{"formula": "tetragonal LiCa2PO", "sg": "P4/mmm, #123", "xc": "HSE", "unit cell volume (Z = 1) [Å³]": 85.98}
{"formula": "orthorhombic Rb2ZrAs2", "sg": "Ibam, #72", "xc": "r2SCAN+rVV10", "unit cell volume [Å³]": 726.2, "number of formula units Z": 4, "volume per atom [Å³]": 36.31}
{"formula": "orthorhombic BeAlZr2Te2", "sg": "Amm2, #38", "xc": "r2SCAN+rVV10", "unit cell volume [Å³]": 264.8, "number of formula units Z": 2}
{"formula": "ZrNbPd", "sg": "P4/nmm", "xc": "r²SCAN", "unit cell volume (Z = 2) [Å³]": 110.6}
{"formula": "orthorhombic ordered In0.5Ga0.5Te", "sg": "I222, #23", "xc": "PET-MAD-S 1.6 (machine-learned potential)", "unit cell volume (16 atoms) [Å³]": 495.5}
{"formula": "tetragonal CuFeBr4", "sg": "P-42c, #112", "xc": "r2SCAN+U+rVV10", "unit cell volume [Å³]": 332.9, "number of atoms in the cell": 12}
{"formula": "CdHgZn2Te4", "sg": "I-4", "xc": "r²SCAN", "unit cell volume [Å³]": 507.8, "number of formula units Z": 2}
{"formula": "La3LuAu4O4", "sg": "I4mm", "xc": "r2SCAN+D3(BJ)", "unit cell volume [Å³]": 464.8, "number of atoms in the cell": 24}
{"formula": "Co2F7", "sg": "Cm", "xc": "r2SCAN+U", "unit cell volume (18 atoms) [Å³]": 257.9}
{"formula": "monoclinic YBi2SbTe6", "sg": "C2/m, #12", "xc": "r2SCAN+rVV10", "unit cell volume [Å³]": 1389, "number of formula units Z": 4}
{"formula": "hexagonal Zr6Re6AlSi5", "sg": "P-62m, #189", "xc": "r²SCAN", "unit cell volume (18 atoms) [Å³]": 291.4}
{"formula": "monoclinic Sn4STe3", "sg": "C2/m, #12", "xc": "MACE-MPA-0 (machine-learned potential)", "unit cell volume [Å³]": 491.4, "number of formula units Z": 2}
{"formula": "ThUAl4", "sg": "F-43m", "xc": "r²SCAN", "unit cell volume [Å³]": 497.3, "number of atoms in the cell": 24}
{"formula": "orthorhombic TaRh2", "sg": "Cmcm, #63", "xc": "r2SCAN+D3(BJ)-ATM+SOC", "unit cell volume (12 atoms) [Å³]": 178.9, "volume per atom [Å³]": 14.91}
{"formula": "cubic Sc4Te3Se", "sg": "Fm-3m, #225", "xc": "PET-MAD-S 1.6 (machine-learned potential)", "remark": "doubtful", "unit cell volume [Å³]": 1553, "number of formula units Z": 8, "volume per atom [Å³]": 24.26}
{"formula": "Td-WTe2", "xc": "vdW-DF3-opt2", "unit cell volume [Å³]": 310.6, "number of formula units Z": 4}